Computed values

1. Au8Pd2Sc (C2/m): r2SCAN volume of the unit cell (22 atoms) 376.9 Å³